Sr2Pd3GaSn4 (space group P-4m2); r2SCAN; spectral width of the indefinite-permittivity range 0.00 eV; mean imaginary dielectric constant ε₂ due to interband transitions at wavelengths of 800 to 2500 nm 36
Ni₂Sn₅ (space group C2/c, no. 15); r2SCAN; spectral width of the indefinite-permittivity range 0.00 eV; mean imaginary dielectric constant ε₂ due to interband transitions at wavelengths of 800 to 2500 nm 63
Zr₂CSb (space group P6₃/mmc, no. 194); r2SCAN; spectral width of the indefinite-permittivity range 0.00 eV; mean imaginary dielectric constant ε₂ due to interband transitions at wavelengths of 800 to 2500 nm 29
Gd₂OsIrP₂O₂ (space group P4̄m2, no. 115); r2SCAN; spectral width of the indefinite-permittivity range 0.56 eV; mean imaginary dielectric constant ε₂ due to interband transitions at wavelengths of 800 to 2500 nm 0.96
Sr₃PdCu (space group P2₁/m, no. 11); r2SCAN; spectral width of the indefinite-permittivity range 0.00 eV; mean imaginary dielectric constant ε₂ due to interband transitions at wavelengths of 800 to 2500 nm 20
MgPd₂ZnAl₂ (space group P3̄m1, no. 164); r2SCAN; spectral width of the indefinite-permittivity range 0.00 eV; mean imaginary dielectric constant ε₂ due to interband transitions at wavelengths of 800 to 2500 nm 26
Hf₂Zr₃Al (space group Pmc2₁, no. 26); r2SCAN; spectral width of the indefinite-permittivity range 0.00 eV; mean imaginary dielectric constant ε₂ due to interband transitions at wavelengths of 800 to 2500 nm 46
LaMg₉Pd₂ (space group I4₁/amd, no. 141); r2SCAN; spectral width of the indefinite-permittivity range 0.00 eV; mean imaginary dielectric constant ε₂ due to interband transitions at wavelengths of 800 to 2500 nm 48
Ca₂Pd₅Ge₂ (space group P4/mmm, no. 123); r2SCAN; spectral width of the indefinite-permittivity range 0.00 eV; mean imaginary dielectric constant ε₂ due to interband transitions at wavelengths of 800 to 2500 nm 35
Y₃Ni₂Rh₇ (space group R3̄m, no. 166); r2SCAN; spectral width of the indefinite-permittivity range 0.00 eV; mean imaginary dielectric constant ε₂ due to interband transitions at wavelengths of 800 to 2500 nm 64
Ba2Pd4AgBi3 (space group P-4m2); r2SCAN+rVV10; spectral width of the indefinite-permittivity range 0.00 eV; mean imaginary dielectric constant ε₂ due to interband transitions at wavelengths of 800 to 2500 nm 25
LaZnIn₅ (space group P4/mmm, no. 123); r2SCAN; spectral width of the indefinite-permittivity range 0.00 eV; mean imaginary dielectric constant ε₂ due to interband transitions at wavelengths of 800 to 2500 nm 57